ordered Ga0.5Al0.5N [Pmn2_1] / PBEsol / total (electronic + ionic) dielectric constant 9.4